Calculated properties

ZrC/Si (110) metal-semiconductor junction
functional: r²SCAN with HSE06 band edges
remark: this method failed its lab check
electron barrier: 0.52 eV
hole barrier: 0.60 eV

cubic Pt (100)/cubic MgSc2S4 (100), coincidence cell 2
functional: r²SCAN+rVV10 with HSE06 band edges
remark: this method failed a lab check: a barrier's change between two metals on one substrate
electron barrier: 0.446 eV
hole barrier: 2.16 eV

hexagonal NiAs (10-11)/cubic ZnAl2S4 (111), coincidence cell 2
functional: r²SCAN+rVV10 with HSE06 band edges
remark: this method failed a lab check: a barrier's change between two metals on one substrate
electron barrier: 1.44 eV
hole barrier: 1.97 eV

substitutional Se on the Si site at the C49-TiSi2(021)/Si(110) interface, sheet concentration of 1.19×10¹⁴ atoms/cm²
functional: DFT-HSE06
remark: another sort of site lies lower; an idealized interface; the same calculation in r2SCAN failed its lab check
electron barrier: 0.28 eV
hole barrier: 0.87 eV